First-principles data

* La3In (P63/mmc): r2SCAN meta-GGA C<sub>abs</sub>/V of a small sphere in water (400–700 nm) 15 μm²/μm³, C<sub>abs</sub>/V of a small sphere in water (700–1350 nm) 4.0 μm²/μm³
* triclinic Au<sub>3</sub>Sb<sub>2</sub>Te<sub>2</sub> (P-1): r2SCAN+rVV10 C<sub>abs</sub>/V of a small sphere in water (400–700 nm) 14 μm²/μm³, C<sub>abs</sub>/V of a small sphere in water (700–1350 nm) 5.0 μm²/μm³
* Y2Rh3PtSi4 (P-4m2): r2SCAN meta-GGA C<sub>abs</sub>/V of a small sphere in water (400–700 nm) 22 μm²/μm³, C<sub>abs</sub>/V of a small sphere in water (700–1350 nm) 6.4 μm²/μm³
* tetragonal CoGa<sub>5</sub>Lu (P4/mmm): r2SCAN meta-GGA C<sub>abs</sub>/V of a small sphere in water (400–700 nm) 9.1 μm²/μm³, C<sub>abs</sub>/V of a small sphere in water (700–1350 nm) 5.2 μm²/μm³
* tetragonal Fe<sub>5</sub>PtRh<sub>2</sub> (I4/mmm): r2SCAN meta-GGA C<sub>abs</sub>/V of a small sphere in water (400–700 nm) 13 μm²/μm³, C<sub>abs</sub>/V of a small sphere in water (700–1350 nm) 5.1 μm²/μm³
* orthorhombic PPd<sub>2</sub>Sr (Pnma): r2SCAN meta-GGA C<sub>abs</sub>/V of a small sphere in water (400–700 nm) 15 μm²/μm³, C<sub>abs</sub>/V of a small sphere in water (700–1350 nm) 7.0 μm²/μm³
* orthorhombic GaGe<sub>3</sub>La<sub>2</sub> (Pmm2): r2SCAN meta-GGA C<sub>abs</sub>/V of a small sphere in water (400–700 nm) 19 μm²/μm³, C<sub>abs</sub>/V of a small sphere in water (700–1350 nm) 4.4 μm²/μm³
* tetragonal Al<sub>2</sub>Hf<sub>3</sub> (P4<sub>2</sub>/mnm): r2SCAN meta-GGA C<sub>abs</sub>/V of a small sphere in water (400–700 nm) 18 μm²/μm³, C<sub>abs</sub>/V of a small sphere in water (700–1350 nm) 5.8 μm²/μm³
* tetragonal Al<sub>4</sub>BaZn<sub>3</sub> (P4/mmm): r2SCAN meta-GGA C<sub>abs</sub>/V of a small sphere in water (400–700 nm) 10 μm²/μm³, C<sub>abs</sub>/V of a small sphere in water (700–1350 nm) 5.7 μm²/μm³
* hexagonal B<sub>6</sub>Sc<sub>2</sub>Zr (P6/mmm): r2SCAN meta-GGA C<sub>abs</sub>/V of a small sphere in water (400–700 nm) 11 μm²/μm³, C<sub>abs</sub>/V of a small sphere in water (700–1350 nm) 14 μm²/μm³
* cubic Fe<sub>2</sub>VZn (Fm-3m): r2SCAN meta-GGA C<sub>abs</sub>/V of a small sphere in water (400–700 nm) 12 μm²/μm³, C<sub>abs</sub>/V of a small sphere in water (700–1350 nm) 4.9 μm²/μm³
* tetragonal AgCa<sub>2</sub>Ge (P4/mmm): r2SCAN meta-GGA C<sub>abs</sub>/V of a small sphere in water (400–700 nm) 28 μm²/μm³, C<sub>abs</sub>/V of a small sphere in water (700–1350 nm) 4.9 μm²/μm³
* SmRh6Ge4 (P-6m2): r2SCAN meta-GGA C<sub>abs</sub>/V of a small sphere in water (400–700 nm) 14 μm²/μm³, C<sub>abs</sub>/V of a small sphere in water (700–1350 nm) 4.4 μm²/μm³
* monoclinic B<sub>2</sub>CaNi<sub>2</sub> (C2/c): r2SCAN meta-GGA C<sub>abs</sub>/V of a small sphere in water (400–700 nm) 20 μm²/μm³, C<sub>abs</sub>/V of a small sphere in water (700–1350 nm) 6.0 μm²/μm³
* VPtB (Cmcm): r2SCAN meta-GGA C<sub>abs</sub>/V of a small sphere in water (400–700 nm) 12 μm²/μm³, C<sub>abs</sub>/V of a small sphere in water (700–1350 nm) 3.6 μm²/μm³
* tetragonal Be<sub>2</sub>ReTa<sub>2</sub> (P4/mbm): r2SCAN meta-GGA C<sub>abs</sub>/V of a small sphere in water (400–700 nm) 10 μm²/μm³, C<sub>abs</sub>/V of a small sphere in water (700–1350 nm) 4.3 μm²/μm³
* monoclinic P<sub>4</sub>Pd<sub>4</sub>Ti<sub>3</sub> (Pm): r2SCAN meta-GGA C<sub>abs</sub>/V of a small sphere in water (400–700 nm) 14 μm²/μm³, C<sub>abs</sub>/V of a small sphere in water (700–1350 nm) 3.9 μm²/μm³
* orthorhombic Ca<sub>3</sub>GeSi<sub>3</sub>Sr (Pmm2): r2SCAN meta-GGA C<sub>abs</sub>/V of a small sphere in water (400–700 nm) 9.8 μm²/μm³, C<sub>abs</sub>/V of a small sphere in water (700–1350 nm) 6.8 μm²/μm³
* monoclinic B<sub>2</sub>PdPt<sub>3</sub> (Pm): r2SCAN meta-GGA C<sub>abs</sub>/V of a small sphere in water (400–700 nm) 14 μm²/μm³, C<sub>abs</sub>/V of a small sphere in water (700–1350 nm) 7.3 μm²/μm³
* hexagonal NaPd<sub>6</sub>Si<sub>4</sub> (P-6m2): r2SCAN meta-GGA C<sub>abs</sub>/V of a small sphere in water (400–700 nm) 17 μm²/μm³, C<sub>abs</sub>/V of a small sphere in water (700–1350 nm) 5.2 μm²/μm³
* orthorhombic AlCaGa<sub>2</sub>Pd (Imm2): r2SCAN meta-GGA C<sub>abs</sub>/V of a small sphere in water (400–700 nm) 20 μm²/μm³, C<sub>abs</sub>/V of a small sphere in water (700–1350 nm) 5.0 μm²/μm³
* monoclinic AsBi<sub>3</sub>Se<sub>2</sub> (C2/c): r2SCAN+rVV10 C<sub>abs</sub>/V of a small sphere in water (400–700 nm) 7.7 μm²/μm³, C<sub>abs</sub>/V of a small sphere in water (700–1350 nm) 3.6 μm²/μm³
* YMnFe4 (F-43m): r2SCAN meta-GGA C<sub>abs</sub>/V of a small sphere in water (400–700 nm) 16 μm²/μm³, C<sub>abs</sub>/V of a small sphere in water (700–1350 nm) 4.5 μm²/μm³
* trigonal CGa<sub>6</sub>Nb<sub>10</sub> (P-31m): r2SCAN meta-GGA C<sub>abs</sub>/V of a small sphere in water (400–700 nm) 13 μm²/μm³, C<sub>abs</sub>/V of a small sphere in water (700–1350 nm) 4.2 μm²/μm³